Simulation summary

Crystal; Symmetry; System; Functional; Remark; Result
EuAg₅; F4̄3m, no. 216; -; HISS; -; minimum optical phonon frequency ω_min at the Γ point (imaginary modes negative) 49.74 cm-1
Al₃PSb₂; I4̄m2, no. 119; (110)-plane biaxial strain: +0.5%; DFT (PBEsol); -; "minimum optical phonon frequency ω_min at the Γ point (imaginary modes negative) 58.23 cm-1; mean phonon thermal conductivity κph at a temperature of 300 K 22.55 W/m·K; κL (⊥ c, 300 K) 25.20 W/m·K; directionally averaged lattice thermal conductivity at 300 K without isotope scattering 22.88 W/m·K"
FrCs3I4; Cmmm; -; DFT (PBEsol); -; "minimum optical phonon frequency ω_min at the Γ point (imaginary modes negative) 17.79 cm-1; average high-frequency dielectric constant 2.895; directionally averaged long-wavelength refractive index 1.702"
SrCuP; P6₃/mmc, no. 194; -; DFT (r2SCAN); -; minimum optical phonon frequency ω_min at the Γ point (imaginary modes negative) 97.39 cm-1
SrCaAg₂Au₂Si₄; C222, no. 21; lattice parameters set to SrCaAg₂Cu₂Si₄ values; MACE-MPA-0 (machine-learned potential); -; minimum optical phonon frequency ω_min at the Γ point (imaginary modes negative) 64.03 cm-1
Rb₂KTlI₄; P2/m, no. 10; [100] axis strained uniaxially by -1.2%; DFT (r2SCAN); -; "minimum optical phonon frequency ω_min at the Γ point (imaginary modes negative) 22.84 cm-1; average high-frequency dielectric constant 3.134; directionally averaged long-wavelength refractive index 1.770"
Ba₄CaSe₅; R3̄m, no. 166; -; optB88-vdW; -; minimum optical phonon frequency ω_min at the Γ point (imaginary modes negative) 41.68 cm-1
CaVO₂H; P4/mmm, no. 123; -; BLYP; "not the ground state; doubtful"; minimum optical phonon frequency ω_min at the Γ point (imaginary modes negative) 143.8 cm-1
Zr₄CN; Cmmm, no. 65; (010)-plane biaxial strain: +2%; PET-OMAD-S (machine-learned potential); -; minimum optical phonon frequency ω_min at the Γ point (imaginary modes negative) -132.2 cm-1
Ta₂MoRh; P4/mmm, no. 123; -; PET-OMat-S (machine-learned potential); -; minimum optical phonon frequency ω_min at the Γ point (imaginary modes negative) 93.77 cm-1
4H-Ge; P63/mmc; +3.6% biaxial strain in the (11-20) plane, other dimensions held; Tersoff (force field); -; minimum optical phonon frequency ω_min at the Γ point (imaginary modes negative) 73.45 cm-1
Zr2CoSi2; C2/m; -3% uniaxial strain along [100], other dimensions held; DFT (PBEsol); -; minimum optical phonon frequency ω_min at the Γ point (imaginary modes negative) 107.1 cm-1
titanium monotelluride; Pnma, no. 62; -; DFT (r2SCAN); -; minimum optical phonon frequency ω_min at the Γ point (imaginary modes negative) 77.68 cm-1
vanadium phosphide; I4₁md, no. 109; -; DFT (PBEsol); -; minimum optical phonon frequency ω_min at the Γ point (imaginary modes negative) 233.3 cm-1
NbVAg8; Cmmm; -; PET-OMat-S (machine-learned potential); -; minimum optical phonon frequency ω_min at the Γ point (imaginary modes negative) 60.73 cm-1
Sc3NiCu2; Cmmm; -1.5% biaxial strain in the (001) plane; DFT (r2SCAN); -; minimum optical phonon frequency ω_min at the Γ point (imaginary modes negative) 53.58 cm-1
MgV₂S₄; C2/m, no. 12; lattice parameters set to MgV₂Se₄ values; SevenNet-l3i5 (machine-learned potential); -; minimum optical phonon frequency ω_min at the Γ point (imaginary modes negative) 99.79 cm-1
Hf₂S₃Se; Pm, no. 6; (100)-plane biaxial strain: -0.75%; rVV10; -; minimum optical phonon frequency ω_min at the Γ point (imaginary modes negative) 54.34 cm-1
Bi2SO6; C2/c; -; MACE-MPA-0 (machine-learned potential); -; minimum optical phonon frequency ω_min at the Γ point (imaginary modes negative) 55.85 cm-1
B11 TiCu; -; shear strain of +4.5% between the [100] and [001] directions; hybrid DFT (HSE06); -; minimum optical phonon frequency ω_min at the Γ point (imaginary modes negative) 170.6 cm-1
Ti₂CoIr₂CuGa₂; P4̄m2, no. 115; -; DFT (PBEsol); -; minimum optical phonon frequency ω_min at the Γ point (imaginary modes negative) 79.35 cm-1
Cd4HgS5; I-4; -; DFT (r2SCAN); -; "minimum optical phonon frequency ω_min at the Γ point (imaginary modes negative) 40.64 cm-1; mean phonon thermal conductivity κph at a temperature of 300 K 2.536 W/m·K; κL (⊥ c, 300 K) 2.663 W/m·K; directionally averaged lattice thermal conductivity at 300 K without isotope scattering 2.570 W/m·K"
SrAg2Zn2; I4/mmm; -; WC; -; minimum optical phonon frequency ω_min at the Γ point (imaginary modes negative) 46.46 cm-1
Rh2O3(II)-type indium(III) oxide; -; (010)-plane biaxial strain: -1.5%; PBE0-1/3; -; minimum optical phonon frequency ω_min at the Γ point (imaginary modes negative) 102.5 cm-1
Cu₂GaBS₄; I4̄, no. 82; [100] axis strained uniaxially by +4.5%; PET-OMAD-S+D3(BJ) (machine-learned potential); -; minimum optical phonon frequency ω_min at the Γ point (imaginary modes negative) 79.74 cm-1
CsRb₂KH₄; P4/mmm, no. 123; (001)-plane biaxial strain: -1.5%; DFT (PBEsol); -; minimum optical phonon frequency ω_min at the Γ point (imaginary modes negative) 40.33 cm-1
Mg₂Zn₃Se₂Te₃; R3m, no. 160; -; DFT (PBEsol); -; minimum optical phonon frequency ω_min at the Γ point (imaginary modes negative) 25.65 cm-1
SrCoO₆Br; P312, no. 149; [0001] axis strained uniaxially by +1%; DFT (r2SCAN); -; "minimum optical phonon frequency ω_min at the Γ point (imaginary modes negative) 122.5 cm-1; average high-frequency dielectric constant 5.080; directionally averaged long-wavelength refractive index 2.254"
Zn₅Se₂Te₃; I4̄m2, no. 119; -; DFT (r2SCAN); -; "minimum optical phonon frequency ω_min at the Γ point (imaginary modes negative) 45.39 cm-1; average high-frequency dielectric constant 7.362; directionally averaged long-wavelength refractive index 2.713"
CdSnS2; P4/mmm; on the lattice of CdPbS2; DFT (PBEsol); -; minimum optical phonon frequency ω_min at the Γ point (imaginary modes negative) 38.61 cm-1
carbon dioxide; P4₂/mnm, no. 136; under 2 GPa; HSE06+D3; -; minimum optical phonon frequency ω_min at the Γ point (imaginary modes negative) 114.9 cm-1
3R-molybdenum diselenide; R3m, no. 160; [112̄0] axis strained uniaxially by -3%; GFN1-xTB (tight binding); doubtful: it relaxed to a cell whose proportions differ from the given one's by over 8%; minimum optical phonon frequency ω_min at the Γ point (imaginary modes negative) 130.1 cm-1